GGA-PBEsol gives WNb4Si3 (space group I4/mcm, no. 140) a unit cell volume of 492.3 Å³ and a number of formula units Z of 4.
DFT-LDA predicts that VBN2 (space group P-6m2) (remark: not the ground state; doubtful: it relaxed to a cell whose proportions differ from the given one's by over 8%) has a volume of the conventional unit cell of 37.98 Å³ and a number of atoms in the cell of 4.
PW91 predicts that AuZn3 (space group Pm-3m) has a cell volume of 59.43 Å³ and a number of formula units Z of 1.
PBE+D3(BJ) predicts that Sn3TaSe8 (space group P2/m, no. 10) has a volume of the conventional unit cell of 300.6 Å³ and a number of atoms in the cell of 12.